Task: estimate the DFT (r2SCAN) result for CsF6HIr in P1, no. 1.
Answer: energy above hull 39 meV/atom, cohesive energy 3.73 eV/atom, density 4.89 g/cm³ and formation energy with spin-orbit coupling -2.043 eV/atom

Q: What does DFT (r2SCAN) give for CdO in P6_3/mmc, no. 194?
A: The energy above hull is 48 meV/atom, the cohesive energy is 3.16 eV/atom and the density is 6.96 g/cm³.
As measured, CdO (Fm-3m) has a density of 8.15 g/cm³ (293 K, crystalline). As measured, CdO (cubic, Fm-3m) has a cohesive energy of 3.1916 eV per atom (0 K).

Task: estimate the r²SCAN+U result for MgMnSi2O6 in Pbca.
Answer: energy above hull 0.0 meV/atom and density 3.56 g/cm³
Measurements on MgMnSi2O6 (kanoite, P21/c) find a density of 3.66 g/cm³.

Task: estimate the DFT (r2SCAN) result for BaYAgF6 in P-31c.
Answer: energy above hull 131 meV/atom, cohesive energy 5.13 eV/atom and density 4.27 g/cm³

Task: estimate the DFT (r2SCAN) result for Ga2S2Se2Zn in P1, no. 1.
Answer: energy above hull 5 meV/atom, cohesive energy 3.41 eV/atom and density 4.49 g/cm³

Task: estimate the r²SCAN+U result for BaGaUO5 in C2/c.
Answer: energy above hull 24 meV/atom and density 6.67 g/cm³

Q: What does r²SCAN+rVV10 give for ErICl2 in C2/m (remark: 4f levels left out)?
A: The energy above hull is 11 meV/atom, the density is 4.55 g/cm³ and the formation energy with spin-orbit coupling is -2.310 eV/atom.

Q: What does r²SCAN+rVV10 give for NbI3BrCl in P-1?
A: The energy above hull is 7 meV/atom, the cohesive energy is 3.15 eV/atom, the density is 4.69 g/cm³ and the formation energy with spin-orbit coupling is -0.821 eV/atom.

Task: estimate the r²SCAN+U+rVV10 result for Cs3NiCl7 in P4/mbm.
Answer: energy above hull 97 meV/atom and density 3.56 g/cm³

Task: estimate the r²SCAN+rVV10 result for BCsNa2S2Se in Pmmn, no. 59.
Answer: energy above hull 8 meV/atom, cohesive energy 3.72 eV/atom and density 3.07 g/cm³

Q: What does r²SCAN+rVV10 give for AuCsPaS3 in Cmcm, no. 63?
A: The energy above hull is 114 meV/atom, the cohesive energy is 4.87 eV/atom, the density is 6.61 g/cm³ and the formation energy with spin-orbit coupling is -1.417 eV/atom.

Task: estimate the DFT (r2SCAN) result for N4SrZnZr2 in Cmcm, no. 63.
Answer: energy above hull 0.0 meV/atom, cohesive energy 5.61 eV/atom and density 6.13 g/cm³

Task: estimate the r²SCAN+rVV10 result for Br8Pa2Rb in P-1, no. 2.
Answer: energy above hull 26 meV/atom, cohesive energy 4.13 eV/atom, density 5.07 g/cm³ and formation energy with spin-orbit coupling -1.714 eV/atom

Q: What does DFT (r2SCAN) give for AuF6Hf in I4/mmm, no. 139?
A: The energy above hull is 157 meV/atom, the cohesive energy is 4.66 eV/atom, the density is 5.24 g/cm³ and the formation energy with spin-orbit coupling is -2.780 eV/atom.

Task: estimate the r²SCAN+U+rVV10 result for I7SV3 in Cm, no. 8.
Answer: energy above hull 47 meV/atom, density 5.07 g/cm³ and formation energy with spin-orbit coupling -0.589 eV/atom

Q: What does r²SCAN+rVV10 give for Cl6InScSn in P312, no. 149?
A: The energy above hull is 57 meV/atom, the cohesive energy is 3.73 eV/atom, the density is 3.01 g/cm³ and the formation energy with spin-orbit coupling is -1.702 eV/atom.

Task: estimate the r²SCAN+U result for B2BiMnO6 in P-1, no. 2.
Answer: energy above hull 23 meV/atom, density 5.82 g/cm³ and formation energy with spin-orbit coupling -2.148 eV/atom

Task: estimate the DFT (r2SCAN) result for Bi2O7Y2 in P2_1, no. 4.
Answer: energy above hull 115 meV/atom, cohesive energy 5.25 eV/atom, density 7.44 g/cm³ and formation energy with spin-orbit coupling -2.196 eV/atom

Q: What does DFT (r2SCAN) give for H2NaNpO4 in P2_12_12_1, no. 19?
A: The energy above hull is 0.0 meV/atom, the cohesive energy is 4.94 eV/atom, the density is 6.03 g/cm³ and the formation energy with spin-orbit coupling is -2.267 eV/atom.

Task: estimate the r²SCAN+rVV10 result for FeRbSe3Zr in P2_1/m, no. 11.
Answer: energy above hull 0.0 meV/atom, cohesive energy 4.57 eV/atom and density 5.00 g/cm³

Q: What does r²SCAN+rVV10 give for KLaI4 in P2/m?
A: The energy above hull is 85 meV/atom, the cohesive energy is 3.50 eV/atom, the density is 4.02 g/cm³ and the formation energy with spin-orbit coupling is -1.661 eV/atom.

Task: estimate the r²SCAN+rVV10 result for Ba3OP2 in Pbam, no. 55.
Answer: energy above hull 0.0 meV/atom, cohesive energy 4.58 eV/atom and density 5.10 g/cm³

Task: estimate the DFT (r2SCAN) result for Li2O6PuSr in R-3, no. 148.
Answer: energy above hull 144 meV/atom, cohesive energy 4.87 eV/atom, density 5.36 g/cm³ and formation energy with spin-orbit coupling -2.427 eV/atom

Task: estimate the DFT (r2SCAN) result for Li2ZnGe in F-43m.
Answer: energy above hull 25 meV/atom, cohesive energy 2.49 eV/atom and density 4.45 g/cm³
Experimentally, Li2ZnGe (low-temperature β, Li2ZnSi type, P-3m1) has a density of 3.77 g/cm³ (X-ray density, X-ray diffraction).

Q: What does DFT (r2SCAN) give for Pb3(SeO3)2I2 in C2/c?
A: The energy above hull is 0.0 meV/atom, the cohesive energy is 3.59 eV/atom, the density is 6.56 g/cm³ and the formation energy with spin-orbit coupling is -0.966 eV/atom.
Experiment gives Pb3(SeO3)2I2 (monoclinic) a density of 6.84 g/cm³ (calculated from X-ray cell).

Q: What does DFT (r2SCAN) give for LiMgO2Rb in C2/m, no. 12?
A: The energy above hull is 3 meV/atom, the cohesive energy is 4.04 eV/atom and the density is 3.56 g/cm³.

Q: What does r²SCAN+rVV10 give for Br2Ca2Te in P-3m1, no. 164?
A: The energy above hull is 11 meV/atom, the cohesive energy is 4.12 eV/atom, the density is 3.79 g/cm³ and the formation energy with spin-orbit coupling is -2.132 eV/atom.

Q: What does r²SCAN+rVV10 give for GePdTe3 in C2/m, no. 12?
A: The energy above hull is 82 meV/atom, the cohesive energy is 3.36 eV/atom, the density is 6.18 g/cm³ and the formation energy with spin-orbit coupling is -0.149 eV/atom.

Task: estimate the DFT (r2SCAN) result for IrKO6Rb2 in Fm-3m, no. 225.
Answer: energy above hull 72 meV/atom, cohesive energy 3.76 eV/atom, density 4.79 g/cm³ and formation energy with spin-orbit coupling -1.110 eV/atom

Task: estimate the DFT (r2SCAN) result for CuO7P2Zn in P2_1/c, no. 14.
Answer: energy above hull 0.0 meV/atom, cohesive energy 4.91 eV/atom and density 4.21 g/cm³

Q: What does r²SCAN+U give for Ce2O12W3 in C2/c, no. 15?
A: The energy above hull is 0.0 meV/atom and the density is 6.69 g/cm³.
Experiment gives it a density of 6.77 g/cm³ (monoclinic).

Task: estimate the r²SCAN+rVV10 result for C3H10ClNO3 in P2_12_12_1, no. 19.
Answer: energy above hull 99 meV/atom, cohesive energy 4.07 eV/atom and density 1.37 g/cm³